When CLa$_2$N$_2$O$_2$ (P-3m1) is calculated with r2SCAN+rVV10, the total magnetic moment is 0.00 μB/formula unit.
We ran r2SCAN on B$_8$Be$_2$MgSc (Amm2) and found that its total magnetic moment is 0.00 μB/formula unit.
When Ag$_2$CeK$_2$S$_4$ (C2/m) is calculated with r2SCAN+rVV10, the total magnetic moment is 0.00 μB/formula unit.
When Au$_2$Cs$_2$Hg (Cm) is calculated with r2SCAN, the total magnetic moment is 0.00 μB/formula unit.
When cubic perovskite SrFeO3 (Pm-3m) is calculated with MS2 (remark: doubtful: the k-mesh, or the interpolation on it, may be too coarse), the total magnetic moment is 3.46 μB/formula unit.
When NbSr (P2$_1$/c) is calculated with r2SCAN (remark: the magnetic order is undecided), the total magnetic moment is 0.01 μB/formula unit.
When As$_2$Eu$_3$GeLi$_4$ (R-3m) is calculated with r2SCAN+rVV10 (remark: the magnetic order is undecided), the total magnetic moment is 0.00 μB/formula unit.
When Tl3Bi3PaSe8 (R-3m) is calculated with r2SCAN+rVV10, the total magnetic moment is 0.00 μB/formula unit.
We ran r2SCAN on P$_2$Sr (P2$_1$/c) and found that its total magnetic moment is 0.00 μB/formula unit.
We ran r2SCAN on EuRe$_2$ (Fd-3m) and found that its total magnetic moment is 0.00 μB/formula unit.
When LuFe2SiC (Cmcm) is calculated with r2SCAN, the total magnetic moment is 0.00 μB/formula unit.
We ran r2SCAN on Sc₂NaCF₂ (P-3m1, #164) and found that its total magnetic moment is 0.00 μB/formula unit.
We ran r2SCAN+U on Tl4NpO5 (I4/m) and found that its total magnetic moment is 0.00 μB/formula unit.
We ran r2SCAN+rVV10 on AlGe$_3$KO$_8$ (P-3m1) and found that its total magnetic moment is 0.00 μB/formula unit.
When NSiZr$_2$ (P6$_3$/mmc) is calculated with r2SCANh, the total magnetic moment is 0.00 μB/formula unit.
We ran r2SCAN on LiTi4MnBi2 (I4/mcm) (remark: the magnetic order is undecided) and found that its total magnetic moment is 0.00 μB/formula unit.
We ran HSE06 on CuO$_3$Se (P2$_1$/m) (remark: other calculations of this phase find no net moment) and found that its total magnetic moment is 1.0 μB/formula unit.
We ran r2SCAN on Ni$_3$S$_4$ (Fd-3m) and found that its total magnetic moment is 0.25 μB/formula unit.
We ran r2SCAN on ScBO3 (Cmc21) and found that its total magnetic moment is 0.00 μB/formula unit.
When Heusler MnNi$_2$Sb is calculated with PBE+D2, the total magnetic moment is 3.80 μB/formula unit.
When Mn4PaSnS8 (R3m) is calculated with r2SCAN, the total magnetic moment is 9.34 μB/formula unit.
When Fe$_2$InZr (P4/mmm) is calculated with LDA (VWN) (remark: another spin order may be lower), the total magnetic moment is 0.91 μB/formula unit.
We ran PW91 on Fe$_3$Ni$_2$ (C2/m) and found that its total magnetic moment is 8.59 μB/formula unit.
We ran HSE06 on HOSc (Pnma) and found that its total magnetic moment is 0.00 μB/formula unit.